BiSe2 [C2/m]
functional: SevenNet-0+D3(BJ) (machine-learned potential)
cell volume V: 635.4 Å³
number of formula units Z: 8

Cs2Li3GaO4 [Ibam]
functional: r²SCAN
cell volume (40 atoms): 594.8 Å³

BiInO3 [R3c]
functional: PBEsol
unit cell volume (hexagonal axes): 430.5 Å³
number of atoms in the cell: 30

TiNiRu5 [P4/mmm]
functional: r²SCAN
volume of the conventional unit cell: 99.43 Å³
number of atoms in the cell: 7